Within r²SCAN, the lead silicide PbSi5 in No. 12 is found to have a ⟨dNN⟩ (Pb site, 4-fold coordination) of 2.630 Å.